{"compound": "ordered CdSn0.5Si0.5P2", "space_group": "I-4", "system": "point defect Sn_Cd, Wyck. 2a, frac. coords. 0 0 0, most defect-favoring growth limit", "method": "r2SCAN with HSE06 band edges", "formation energy with Fermi level at valence band top (charge +2) [eV]": -1.13, "formation energy with Fermi level at valence band top (charge 0) [eV]": 1.67, "formation energy with Fermi level at valence band top (charge -1) [eV]": 3.80, "formation energy with Fermi level at valence band top (charge -2) [eV]": 5.65, "formation energy with Fermi level at valence band top (charge -3) [eV]": 8.36}
{"compound": "Dy2O3", "space_group": "Ia-3", "system": "In on Dy's site, site 8a at 0 0 0, in the growth that favours it most", "method": "r2SCAN with HSE06 band edges", "formation energy with Fermi level at valence band top (charge 0) [eV]": 0.30, "formation energy with Fermi level at valence band top (charge -1) [eV]": 5.39, "formation energy with Fermi level at valence band top (charge -2) [eV]": 9.78}
{"compound": "zirconium(IV) fluoride (ZrF4)", "space_group": "P21/c", "system": "point defect S_F, Wyckoff position 4e (0.14, 0.66, 0.52), at the chemical potential limit most favorable to the defect", "method": "r2SCAN with HSE06 band edges", "remark": "further charges may be stable", "formation energy with Fermi level at valence band top (charge +3) [eV]": -7.32, "formation energy with Fermi level at valence band top (charge +2) [eV]": -4.26, "formation energy with Fermi level at valence band top (charge +1) [eV]": -1.04, "formation energy with Fermi level at valence band top (charge 0) [eV]": 2.56, "formation energy with Fermi level at valence band top (charge -1) [eV]": 7.69}
{"compound": "Al2CaBa2As4", "space_group": "C2/m", "system": "point defect La_Ca, in the growth limit that most favours this defect", "method": "r2SCAN+rVV10 with HSE06 band edges", "formation energy with Fermi level at valence band top (charge +1) [eV]": -0.42, "formation energy with Fermi level at valence band top (charge 0) [eV]": 0.40}